Simulation summary

Compound, Symmetry, Method, Result
Zn2InGa3O8, "Cm, #8", DFT (PBE), cell volume V 325.8 Å³; number of formula units Z 2
Ti2Ru3Bi2, "R3m, #160", r2SCAN+SOC, cell volume V (hexagonal axes) 373.2 Å³; number of formula units Z 3; volume per atom 17.77 Å³
Rh2CoAs, I4/mmm, hybrid DFT (HSE06), cell volume V (Z = 2) 106.9 Å³
K4ZnP2, "R-3m, #166", PET-OMat-S (machine-learned potential), "cell volume V (hexagonal axes, 21 atoms) 734.2 Å³; volume per atom 34.96 Å³"